* SrBi2 (P21/m): r2SCAN+rVV10 field gradient Vzz (Sr) 1.70 ×10²¹ V/m², field gradient's asymmetry (Sr) 0.19, quadrupole coupling size (Sr) 12.5 MHz, highest NQR line (Sr) 2.08 MHz
* Rb2MgGeTe4 (I-42m): r2SCAN+rVV10 field gradient Vzz (Rb) 5.20 ×10²¹ V/m², field gradient's asymmetry (Rb) 0.33, quadrupole coupling size (Rb) 16.8 MHz, highest NQR line (Rb) 8.55 MHz, field gradient Vzz (Mg) -0.66 ×10²¹ V/m², field gradient's asymmetry (Mg) 0.00
* Rb2ReO4 (C2/m): r2SCAN field gradient Vzz (Re) 12.1 ×10²¹ V/m², field gradient's asymmetry (Re) 0.72, quadrupole coupling size (Re) 569 MHz, highest NQR line (Re) 158 MHz
* Ba3LaInSe6 (R-3c): r2SCAN+rVV10 field gradient Vzz (Ba) 3.88 ×10²¹ V/m², field gradient's asymmetry (Ba) 0.63, quadrupole coupling size (Ba) 22.1 MHz, highest NQR line (Ba) 11.8 MHz, field gradient Vzz (La) -11.3 ×10²¹ V/m², field gradient's asymmetry (La) 0.00
* Y2ScZr (Amm2): r2SCAN field gradient Vzz (Sc) 0.54 ×10²¹ V/m², field gradient's asymmetry (Sc) 0.74, quadrupole coupling size (Sc) 2.87 MHz, highest NQR line (Sc) 0.579 MHz, field gradient Vzz (Zr) -4.67 ×10²¹ V/m², field gradient's asymmetry (Zr) 0.55
* Ba2PtAg3Sn4 (P-4m2): r2SCAN field gradient Vzz (Ba) -0.98 ×10²¹ V/m², quadrupole coupling size (Ba) 5.58 MHz, highest NQR line (Ba) 2.79 MHz
* K2AcRhO5 (Immm): r2SCAN field gradient Vzz (Ac) 34.9 ×10²¹ V/m², field gradient's asymmetry (Ac) 0.89
* HfRhPtAu (I-4m2): r2SCAN field gradient Vzz (Hf) -9.18 ×10²¹ V/m², field gradient's asymmetry (Hf) 0.00, quadrupole coupling size (Hf) 748 MHz, highest NQR line (Hf) 160 MHz, field gradient Vzz (Rh) 5.88 ×10²¹ V/m², field gradient's asymmetry (Rh) 0.00
* C8H24FeN2Se10Sn4 (I-4): r2SCAN+rVV10 field gradient Vzz (Fe) 17.3 ×10²¹ V/m², field gradient's asymmetry (Fe) 0.00, field gradient Vzz (Sn) -6.96 ×10²¹ V/m², field gradient's asymmetry (Sn) 0.29
* YPt2CuSi2 (P-3m1): r2SCAN field gradient Vzz (Si) 2.88 ×10²¹ V/m², field gradient's asymmetry (Si) 0.00
* Rb2HfSe3 (Cmcm): r2SCAN+rVV10 field gradient Vzz (Rb) -3.23 ×10²¹ V/m², field gradient's asymmetry (Rb) 0.99, quadrupole coupling size (Rb) 10.4 MHz, highest NQR line (Rb) 6.01 MHz, field gradient Vzz (Hf) 7.82 ×10²¹ V/m², field gradient's asymmetry (Hf) 0.93
* C15H13ClN2O2 (Cc): r2SCAN+rVV10 field gradient Vzz (Cl) 34.6 ×10²¹ V/m², field gradient's asymmetry (Cl) 0.11, quadrupole coupling size (Cl) 68.3 MHz, highest NQR line (Cl) 34.2 MHz
* LaNiSb2 (I4/mmm): r2SCAN field gradient Vzz (La) -1.14 ×10²¹ V/m², field gradient's asymmetry (La) 0.00, quadrupole coupling size (La) 5.69 MHz, highest NQR line (La) 1.22 MHz, field gradient Vzz (Ni) 0.54 ×10²¹ V/m², field gradient's asymmetry (Ni) 0.00
* BaGeN2 (Cmce): r2SCAN field gradient Vzz (Ba) -17.3 ×10²¹ V/m², field gradient's asymmetry (Ba) 0.98, quadrupole coupling size (Ba) 98.5 MHz, highest NQR line (Ba) 56.5 MHz, field gradient Vzz (Ge) 4.60 ×10²¹ V/m², field gradient's asymmetry (Ge) 0.25
* Zr2V3Si4 (P21/c): r2SCAN field gradient Vzz (Zr) -1.73 ×10²¹ V/m², field gradient's asymmetry (Zr) 0.08, quadrupole coupling size (Zr) 7.37 MHz, highest NQR line (Zr) 2.21 MHz
* Sr2AmSbO6 (P21/c): r2SCAN field gradient Vzz (Sr) -5.13 ×10²¹ V/m², field gradient's asymmetry (Sr) 0.06, quadrupole coupling size (Sr) 37.9 MHz, highest NQR line (Sr) 6.31 MHz, field gradient Vzz (Sb) -1.47 ×10²¹ V/m², field gradient's asymmetry (Sb) 0.84